- NaH₆TeO₆F [R3]: r2SCAN+rVV10 and r2SCAN (remark: signs depend on the cell's orientation) piezoelectric strain constant d11 -2.2 pC/N, piezoelectric strain constant d14 -0.1 pC/N, piezoelectric strain constant d15 -0.8 pC/N, piezoelectric strain constant d22 -0.5 pC/N, piezoelectric strain constant d31 0.7 pC/N, piezoelectric strain constant d33 7.2 pC/N
- Cu₂FeSiS₄ [Pmn2₁]: r2SCAN and HSE06 (remark: signs depend on the cell's orientation) piezoelectric strain constant d15 0.3 pC/N, piezoelectric strain constant d24 -2.2 pC/N, piezoelectric strain constant d31 -1.6 pC/N, piezoelectric strain constant d32 -1.0 pC/N, piezoelectric strain constant d33 2.2 pC/N
- Mg₃Te₂Se [Cc]: r2SCAN+rVV10 and r2SCAN (remark: signs depend on the cell's orientation) piezoelectric strain constant d31 2.4 pC/N, piezoelectric strain constant d32 2.5 pC/N, piezoelectric strain constant d33 -4.9 pC/N, piezoelectric strain constant d35 -0.1 pC/N
- Sr₂P₆O₁₇ [P2₁]: r²SCAN (remark: signs depend on the cell's orientation) piezoelectric strain constant d14 -3.9 pC/N, piezoelectric strain constant d16 -0.4 pC/N, piezoelectric strain constant d21 2.6 pC/N, piezoelectric strain constant d22 10.2 pC/N, piezoelectric strain constant d23 -0.7 pC/N, piezoelectric strain constant d25 -4.2 pC/N
- Sr3SnS4 [Pmm2]: r2SCAN+rVV10 and r2SCAN (remark: signs depend on the cell's orientation) piezoelectric strain constant d15 16.1 pC/N, piezoelectric strain constant d24 -12.1 pC/N, piezoelectric strain constant d31 -2.4 pC/N, piezoelectric strain constant d32 -1.6 pC/N, piezoelectric strain constant d33 7.4 pC/N